{"compound": "ordered Bi₂Te₁.₅Se₁.₅", "space_group": "Cm", "method": "r2SCAN+rVV10", "vibrational entropy S_vib at T = 50 K [J/(mol K)]": 50.5, "vibrational entropy S_vib at T = 100 K [J/(mol K)]": 114.0, "vibrational entropy S_vib at T = 200 K [J/(mol K)]": 193.5, "vibrational entropy S_vib at T = 298 K [J/(mol K)]": 241.5, "vibrational entropy S_vib at T = 600 K [J/(mol K)]": 328.0, "vibrational entropy S_vib at T = 1000 K [J/(mol K)]": 391.5}
{"compound": "half-Heusler TiNiSn", "method": "r²SCAN", "vibrational entropy S_vib at T = 50 K [J/(mol K)]": 5.4, "vibrational entropy S_vib at T = 100 K [J/(mol K)]": 23.4, "vibrational entropy S_vib at T = 200 K [J/(mol K)]": 60.0, "vibrational entropy S_vib at T = 298 K [J/(mol K)]": 86.4, "vibrational entropy S_vib at T = 600 K [J/(mol K)]": 136.5, "vibrational entropy S_vib at T = 1000 K [J/(mol K)]": 174.3}
{"compound": "Ca₄(CN₂)N₂", "space_group": "Pnma", "method": "r²SCAN", "vibrational entropy S_vib at T = 50 K [J/(mol K)]": 9.0, "vibrational entropy S_vib at T = 100 K [J/(mol K)]": 44.1, "vibrational entropy S_vib at T = 200 K [J/(mol K)]": 124.2, "vibrational entropy S_vib at T = 298 K [J/(mol K)]": 188.1, "vibrational entropy S_vib at T = 600 K [J/(mol K)]": 321.3, "vibrational entropy S_vib at T = 1000 K [J/(mol K)]": 428.4}
{"compound": "CuMnTeS", "space_group": "R3m", "method": "r²SCAN", "vibrational entropy S_vib at T = 50 K [J/(mol K)]": 24.4, "vibrational entropy S_vib at T = 100 K [J/(mol K)]": 58.8, "vibrational entropy S_vib at T = 200 K [J/(mol K)]": 112.4, "vibrational entropy S_vib at T = 298 K [J/(mol K)]": 148.4, "vibrational entropy S_vib at T = 600 K [J/(mol K)]": 216.0, "vibrational entropy S_vib at T = 1000 K [J/(mol K)]": 266.4}
{"compound": "PtSn₄", "space_group": "Ccce", "method": "r²SCAN", "vibrational entropy S_vib at T = 50 K [J/(mol K)]": 37.0, "vibrational entropy S_vib at T = 100 K [J/(mol K)]": 97.0, "vibrational entropy S_vib at T = 200 K [J/(mol K)]": 175.0, "vibrational entropy S_vib at T = 298 K [J/(mol K)]": 223.0, "vibrational entropy S_vib at T = 600 K [J/(mol K)]": 309.0, "vibrational entropy S_vib at T = 1000 K [J/(mol K)]": 372.5}
{"compound": "AuBrF₆", "space_group": "P2₁", "method": "r2SCAN+rVV10", "vibrational entropy S_vib at T = 50 K [J/(mol K)]": 40.0, "vibrational entropy S_vib at T = 100 K [J/(mol K)]": 90.4, "vibrational entropy S_vib at T = 200 K [J/(mol K)]": 173.6, "vibrational entropy S_vib at T = 298 K [J/(mol K)]": 236.0, "vibrational entropy S_vib at T = 600 K [J/(mol K)]": 361.6, "vibrational entropy S_vib at T = 1000 K [J/(mol K)]": 460.0}
{"compound": "CsEr₆CI₁₂", "space_group": "R3̄", "method": "r2SCAN+rVV10", "vibrational entropy S_vib at T = 50 K [J/(mol K)]": 210, "vibrational entropy S_vib at T = 100 K [J/(mol K)]": 460, "vibrational entropy S_vib at T = 200 K [J/(mol K)]": 772, "vibrational entropy S_vib at T = 298 K [J/(mol K)]": 964, "vibrational entropy S_vib at T = 600 K [J/(mol K)]": 1308, "vibrational entropy S_vib at T = 1000 K [J/(mol K)]": 1562}
{"compound": "Nb₂AlC MAX phase", "space_group": "P6₃/mmc", "method": "r²SCAN", "vibrational entropy S_vib at T = 50 K [J/(mol K)]": 3.2, "vibrational entropy S_vib at T = 100 K [J/(mol K)]": 18.0, "vibrational entropy S_vib at T = 200 K [J/(mol K)]": 54.0, "vibrational entropy S_vib at T = 298 K [J/(mol K)]": 83.6, "vibrational entropy S_vib at T = 600 K [J/(mol K)]": 145.2, "vibrational entropy S_vib at T = 1000 K [J/(mol K)]": 194.4}
{"compound": "BaGa4", "space_group": "I4/mmm", "method": "r²SCAN", "vibrational entropy S_vib at T = 50 K [J/(mol K)]": 27.0, "vibrational entropy S_vib at T = 100 K [J/(mol K)]": 79.5, "vibrational entropy S_vib at T = 200 K [J/(mol K)]": 154.0, "vibrational entropy S_vib at T = 298 K [J/(mol K)]": 201.5, "vibrational entropy S_vib at T = 600 K [J/(mol K)]": 287.5, "vibrational entropy S_vib at T = 1000 K [J/(mol K)]": 350.5}
{"compound": "CoMn2S4", "space_group": "C2/m", "method": "r²SCAN", "vibrational entropy S_vib at T = 50 K [J/(mol K)]": 16.1, "vibrational entropy S_vib at T = 100 K [J/(mol K)]": 60.9, "vibrational entropy S_vib at T = 200 K [J/(mol K)]": 145.6, "vibrational entropy S_vib at T = 298 K [J/(mol K)]": 207.2, "vibrational entropy S_vib at T = 600 K [J/(mol K)]": 324.1, "vibrational entropy S_vib at T = 1000 K [J/(mol K)]": 411.6}
{"compound": "Sr5Te4Se", "space_group": "I4/mmm", "method": "r2SCAN+rVV10", "vibrational entropy S_vib at T = 50 K [J/(mol K)]": 73, "vibrational entropy S_vib at T = 100 K [J/(mol K)]": 194, "vibrational entropy S_vib at T = 200 K [J/(mol K)]": 350, "vibrational entropy S_vib at T = 298 K [J/(mol K)]": 446, "vibrational entropy S_vib at T = 600 K [J/(mol K)]": 619, "vibrational entropy S_vib at T = 1000 K [J/(mol K)]": 746}
{"compound": "Ca3Bi2", "space_group": "P-3m1", "method": "r2SCAN+rVV10", "vibrational entropy S_vib at T = 50 K [J/(mol K)]": 40.5, "vibrational entropy S_vib at T = 100 K [J/(mol K)]": 95.0, "vibrational entropy S_vib at T = 200 K [J/(mol K)]": 170.0, "vibrational entropy S_vib at T = 298 K [J/(mol K)]": 217.5, "vibrational entropy S_vib at T = 600 K [J/(mol K)]": 303.0, "vibrational entropy S_vib at T = 1000 K [J/(mol K)]": 366.5}